Compound & Symmetry & Case & Method & Remark & Result \\
\hline
Cu3 Mn1 Ni4 O48 V16 & C2 & - & HSE & - & volume 13.3 Å³/atom \\
C2 Sc4 Si1 Sn1 & P$\bar{6}$m2 & - & r²SCAN & - & interband ε2 (3 eV) 10; interband ε2 (5 eV) 7.3 \\
C$_{34}$H$_{22}$S$_{4}$ & C2/m & - & HSE06+D3(BJ) & doubtful: the cell may not be fully relaxed & hole mass (harmonic mean over directions) 1.380 m_e \\
N10 Si7 Sr1 & Pc & $\mathrm{Li_{Sr}}$ & DD-RSH-CAM & further charges may be stable & transition level above valence band (0/-1) 1.46 eV; transition level below conduction band (0/-1) 4.87 eV \\
Au2 Pd9 Sb1 & P4/mmm & - & r²SCAN & - & unscreened plasma energy of free electrons 3.31 eV; lowest plasmon 21.37 eV; plasmonic quality −ε1/ε2 at 633 nm 0.54; sunlight absorbed by an opaque piece 32 %; daylight through a 10 nm film 25 %; width of hyperbolic range 0.00 eV \\
Hf4 Mo1 & R$\bar{3}$m & - & SCAN+rVV10 & - & volume 19.8 Å³/atom \\
NaCl-type TmP & - & holes in the valence band & r2SCAN with spin–orbit coupling & The undoped crystal's own electrons and holes change the coefficient by 10 μV/K or more up to 10²¹ per cm³ at 300 K, up to 10²¹ at 600 K and up to 10²¹ at 900 K, and the second set's often at heavier doping and lower temperature too. Those values, of which some even have their sign reversed, hang on the overlap, and on giving electrons and holes the same relaxation time. r2SCAN can close a real gap. In the DFT code and without spin-orbit coupling, HSE06 gives these bands no gap & highest power factor over relaxation time (300 K) 0.58 ×10¹⁰ W/(m K² s); highest power factor over relaxation time (600 K) 2.6 ×10¹⁰ W/(m K² s); highest power factor over relaxation time (900 K) 5.5 ×10¹⁰ W/(m K² s) \\
Al1 Au4 Cu2 Sb1 & R$\bar{3}$m & - & r²SCAN & - & mean Bader basin volume (Cu) 11.9 Å³; mean Bader basin volume (Au) 21.3 Å³; mean Bader basin volume (Al) 6.1 Å³; mean Bader basin volume (Sb) 22.1 Å³ \\
Cu3 Si2 & R$\bar{3}$m & - & r²SCAN & - & magnetic moment 0.00 μB/atom \\
Rh1 Sc3 Si3 & Pnma & - & r²SCAN & - & states at the Fermi level 0.44 per eV per atom \\
(110)-oriented Ru3 Ti2 Zr1 surface & P4/mmm & slab thickness = 6.6 Å & GAM & doubtful: it includes the strain energy of another functional's geometry & surface energy 2.67 J/m2 \\
Al6 La1 & P4/nbm & - & r²SCAN & - & computed band gap 0.00 eV \\
O8 Sn1 Te3 & Ia$\bar{3}$ & - & r²SCAN & - & field gradient Vzz (Sn) -0.194 ×10²¹ V/m²; field gradient's asymmetry (Sn) 0.00; field gradient Vzz (Te) -51.3 ×10²¹ V/m²; field gradient's asymmetry (Te) 0.51 \\
Fm-3m HfN(100) on F-43m GaAs(110) & - & - & r2SCAN+rVV10 & - & shortest distance across 2.64 Å; interface dipole -2.88 eV \\
K3 O4 Pd2 & Cmcm & - & r²SCAN & - & field gradient Vzz (O) -6.02 ×10²¹ V/m²; field gradient's asymmetry (O) 0.52; quadrupole coupling size (O) 3.73 MHz; highest NQR line (O) 1.07 MHz \\
Cr1 Ta3 Zr2 & R$\bar{3}$m & - & PET-OMat-S (machine-learned potential) & - & lowest optical phonon at the zone centre (negative if imaginary) 88.76 cm⁻¹ \\
Ba1 O2 Pb2 Te1 & P2$_{1}$/m & - & r2SCAN+rVV10 & - & magnetic moment 0.00 μB/atom \\
O10 Sn3 Sr4 & I4/mmm & - & r²SCAN & - & nearest neighbours (Sn–O) 2.03 Å; nearest neighbours (Sr–O) 2.41 Å \\
SrPtIrO6 & P312 & at 300 K & r²SCAN & - & lattice thermal conductivity 8.3 W/(m K); isotopically pure lattice thermal conductivity 8.3 W/(m K); lattice thermal conductivity in 100 nm grains 5.7 W/(m K); lattice thermal diffusivity 3.7 mm²/s; isochoric heat capacity 2.22 MJ/(m³ K); heat capacity weighted anharmonic linewidth percent of frequency 0.93 \\
Ga1 Ni9 Sc2 & P4/mmm & - & GGA-PBEsol & - & magnetic moment 0.13 μB/atom \\
Zr$_{5}$Te$_{4}$/4H-SiC (000$\bar{1}$) interface & - & - & r2SCAN with HSE06 band edges & this method failed its lab check & electron barrier 1.36 eV; hole barrier 1.78 eV \\
S5 Ti4 & I4/m & - & MACE-MPA-0 (machine-learned potential) & - & lowest optical phonon at the zone centre (negative if imaginary) -51.94 cm⁻¹ \\
ErH₂/InAlAs₂ (001) interface & - & - & r2SCAN with HSE06 band edges & this method failed its lab check; 4f levels left out & electron barrier 0.47 eV; hole barrier 0.89 eV \\
D022-Mn$_{3}$Ga & I4/mmm & uniaxial ε_[001] = +2%, ε$_{⊥}$ = 0 & GGA-PBEsol & - & lowest optical phonon at the zone centre (negative if imaginary) 161.0 cm⁻¹ \\